## TiNiAl$_2$ intermetallic (P4/mmm)
TM results
unit-cell volume: 54.77 Å³
number of atoms in the cell: 4

## Ti6TaMoGe4 (C2/m, no. 12)
vdW-DF3-opt2 results
unit cell volume (Z = 2): 374.2 Å³
volume per atom: 15.59 Å³

## Ba$_4$Zn$_2$SbAsBi$_2$ (Cm)
DFT (PBEsol) results
volume of the unit cell: 708.8 Å³
number of atoms in the cell: 20

## MoO$_3$ (molybdenum oxide) (P6/mmm)
DFT (r2SCAN) results
cell volume (Z = 1): 42.33 Å³

## Zn$_5$SeTe$_4$ (I$\bar{4}$m2)
Stillinger-Weber (force field) results
cell volume: 544.4 Å³
number of formula units Z: 2

## TiAuIn2 (P4/mmm)
r2SCAN+SOC results
volume of the unit cell: 76.16 Å³
number of formula units Z: 1

## PdGa (Pm-3m)
rev-vdW-DF2 results
volume of the unit cell: 30.00 Å³
number of atoms in the cell: 2

## Al$_5$InP$_4$As$_2$ (Cm)
GFN1-xTB (tight binding) results
unit cell volume (Z = 2): 533.4 Å³

## AlCu (P4/mmm)
PET-OMat-S (machine-learned potential) results
cell volume: 26.68 Å³
number of atoms in the cell: 2

## RbAsH$_4$ (C2)
PET-OMat-S (machine-learned potential) results
remark: doubtful: it relaxed to a cell whose proportions differ from the given one's by over 8%
unit cell volume: 223.8 Å³
number of formula units Z: 2
volume per atom: 18.65 Å³

## Ga5As4Sb (Cm)
DFT (PBEsol) results
unit cell volume: 475.1 Å³
number of atoms in the cell: 20

## C40 CrSi$_2$
BLYP results
unit cell volume (Z = 3): 112.0 Å³